Computed values

| Compound | Space group | Method | Remark | Result |
|---|---|---|---|---|
| Ba<sub>4</sub>Au<sub>3</sub>Ga | Pmm2 | r2SCAN | - | elastic tensor component C<sub>44</sub> 14.3 GPa; elastic tensor component C<sub>55</sub> 11.3 GPa; elastic tensor component C<sub>66</sub> 12.3 GPa |
| Li<sub>4</sub>Ba<sub>3</sub>Bi<sub>4</sub> | Immm | r2SCAN+rVV10 | - | elastic tensor component C<sub>44</sub> 17.6 GPa; elastic tensor component C<sub>55</sub> 26.0 GPa; elastic tensor component C<sub>66</sub> 32.9 GPa |
| La<sub>2</sub>BiO<sub>5</sub> | C2 | r2SCAN | - | elastic tensor component C<sub>44</sub> 24.1 GPa; elastic tensor component C<sub>55</sub> 42.0 GPa; elastic tensor component C<sub>66</sub> 27.3 GPa; elastic tensor component C<sub>15</sub> -4.2 GPa; elastic tensor component C<sub>25</sub> -2.1 GPa; elastic tensor component C<sub>35</sub> -10.5 GPa |
| La<sub>4</sub>YBi<sub>5</sub> | I4/m | r2SCAN+rVV10 | - | elastic tensor component C<sub>16</sub> 18.5 GPa |
| Cu<sub>3</sub>Mo<sub>2</sub>O<sub>10</sub> | P2<sub>1</sub>/c | r2SCAN | - | elastic tensor component C<sub>46</sub> 3.2 GPa |
| Ag<sub>5</sub>Zn<sub>2</sub>Al<sub>2</sub> | P-1 | r2SCAN | - | elastic tensor component C<sub>11</sub> 99.5 GPa; elastic tensor component C<sub>12</sub> 67.5 GPa; elastic tensor component C<sub>13</sub> 71.3 GPa; elastic tensor component C<sub>22</sub> 144 GPa; elastic tensor component C<sub>23</sub> 74.8 GPa; elastic tensor component C<sub>33</sub> 170 GPa |
| MnN<sub>2</sub>F<sub>2</sub> | C2/m | r2SCAN+rVV10 | elastically unstable | elastic tensor component C<sub>44</sub> -0.8 GPa; elastic tensor component C<sub>55</sub> 3.4 GPa; elastic tensor component C<sub>66</sub> 23.3 GPa; elastic tensor component C<sub>15</sub> 1.5 GPa; elastic tensor component C<sub>25</sub> -2.0 GPa; elastic tensor component C<sub>35</sub> -2.1 GPa |
| Ba<sub>2</sub>Co(BO<sub>3</sub>)<sub>2</sub> | C2/m | r2SCAN+U | - | elastic tensor component C<sub>11</sub> 83.4 GPa; elastic tensor component C<sub>12</sub> 60.0 GPa; elastic tensor component C<sub>13</sub> 38.0 GPa; elastic tensor component C<sub>22</sub> 215 GPa; elastic tensor component C<sub>23</sub> 63.0 GPa; elastic tensor component C<sub>33</sub> 123 GPa |
| BiMnVO<sub>5</sub> | P-1 | r2SCAN+U | - | elastic tensor component C<sub>45</sub> 20.8 GPa; elastic tensor component C<sub>46</sub> 0.5 GPa; elastic tensor component C<sub>56</sub> 6.0 GPa |
| YAu<sub>8</sub>Zn<sub>4</sub> | I4/mmm | r2SCAN | - | elastic tensor component C<sub>11</sub> 175 GPa; elastic tensor component C<sub>12</sub> 111 GPa; elastic tensor component C<sub>13</sub> 86.2 GPa; elastic tensor component C<sub>33</sub> 135 GPa; elastic tensor component C<sub>44</sub> 12.1 GPa; elastic tensor component C<sub>66</sub> 31.7 GPa |
| KBiP2Se6 | #4 | r2SCAN+rVV10 and r2SCAN | - | elastic tensor component C<sub>11</sub> 39.2 GPa; elastic tensor component C<sub>12</sub> 13.5 GPa; elastic tensor component C<sub>13</sub> 15.1 GPa; elastic tensor component C<sub>22</sub> 31.1 GPa; elastic tensor component C<sub>23</sub> 17.2 GPa; elastic tensor component C<sub>33</sub> 30.7 GPa |
| ZrCo<sub>4</sub>Rh | F-43m | r2SCAN | - | elastic tensor component C<sub>11</sub> 303 GPa; elastic tensor component C<sub>12</sub> 152 GPa; elastic tensor component C<sub>44</sub> 76.9 GPa |
| Gd<sub>2</sub>Ni<sub>12</sub>P<sub>7</sub> | P-6 | r2SCAN | - | elastic tensor component C<sub>11</sub> 303 GPa; elastic tensor component C<sub>12</sub> 141 GPa; elastic tensor component C<sub>13</sub> 122 GPa; elastic tensor component C<sub>33</sub> 274 GPa; elastic tensor component C<sub>44</sub> 73.9 GPa |
| Y3ScPd4 | Pmmm | r2SCAN | - | elastic tensor component C<sub>11</sub> 152 GPa; elastic tensor component C<sub>12</sub> 74.6 GPa; elastic tensor component C<sub>13</sub> 72.5 GPa; elastic tensor component C<sub>22</sub> 149 GPa; elastic tensor component C<sub>23</sub> 83.4 GPa; elastic tensor component C<sub>33</sub> 145 GPa |
| Ta<sub>6</sub>CoAl<sub>2</sub> | P-62m | r2SCAN | - | elastic tensor component C<sub>11</sub> 341 GPa; elastic tensor component C<sub>12</sub> 120 GPa; elastic tensor component C<sub>13</sub> 153 GPa; elastic tensor component C<sub>33</sub> 288 GPa; elastic tensor component C<sub>44</sub> 109 GPa |
| Ho6Ni2Ga | Immm | r2SCAN | - | elastic tensor component C<sub>11</sub> 92.9 GPa; elastic tensor component C<sub>12</sub> 42.2 GPa; elastic tensor component C<sub>13</sub> 57.0 GPa; elastic tensor component C<sub>22</sub> 103 GPa; elastic tensor component C<sub>23</sub> 38.6 GPa; elastic tensor component C<sub>33</sub> 102 GPa |